Calculated properties

Crystal	Space group	expt.	Method	Result
MgAu2Zn	Fm-3m	-	DFT (PBE)	volume per atom 17.0 Å³/atom
akimotoite (MgSiO3)	R-3	MgSiO3 (enstatite, Pbca): band gap 8.8 eV (300 K, normal-incidence specular reflectance)	DFT (LDA)	computed VBM–CBM gap 6.02 eV